Simulation summary

With PBE, we obtain for Cr₂VTe₄ (chromium vanadium telluride) (C2/m, no. 12) a unit-cell volume (14 atoms) of 332.5 Å³ and a volume per atom of 23.75 Å³.
Calculations on Mo3Zn2N (P4132) with PBEsol yield a unit cell volume of 305.1 Å³ and a number of formula units Z of 4.
Calculations on GaBiO₂S (P4mm, no. 99) with PBEsol+D3(BJ) yield a unit cell volume of 78.98 Å³ and a number of atoms in the cell of 5.
Calculations on Hg₃PbTeSe₃ (Cm, no. 8) with PET-OMat-S (machine-learned potential) yield a cell volume V of 546.6 Å³ and a number of atoms in the cell of 16.
Calculations on AgBi₂InS₅ (silver bismuth indium sulfide) (C2/m, no. 12) with r²SCAN yield a conventional cell volume (36 atoms) of 855.4 Å³.
With PET-OMAD-S (machine-learned potential), we obtain for GaB₄As₃PSb (P1, no. 1) a volume of the conventional unit cell of 154.3 Å³ and a number of atoms in the cell of 10.
Calculations on magnesium orthogermanate (Fd-3m, no. 227) with WC yield a unit cell volume of 575.8 Å³ and a number of formula units Z of 8.
Calculations on the Ag-Pt-Au compound AgPtAu (C2/c, no. 15) with r²SCAN yield a unit-cell volume of 199.0 Å³ and a number of atoms in the cell of 12.